First-principles data

formula  symmetry  theory  average plasma frequency [eV]
Li$_{2}$BaBiF$_{6}$  Fm$\bar{3}$m  r²SCAN, from the Fermi surface  2.31
MgInN$_{2}$  I$\bar{4}$2d  r²SCAN+rVV10, from the Fermi surface  2.58
Ti3In2  P4/m  r²SCAN, from the Fermi surface  1.56
BaGa  R$\bar{3}$m  r²SCAN+rVV10, from the Fermi surface  1.55